DFT results

With r²SCAN, we obtain for olivine-type S4Tm2Zn (at T = 600 K) a median MFP of heat-carrying phonons of 56 nm, a median vg (heat carriers) of 2.2 km s⁻¹ and a median lifetime of heat-carrying phonons of 26 ps.